Calculated properties

Er(SeO3)F in P21/c; DFT-r2SCAN; energy offset between the first and second valence bands 0.00 eV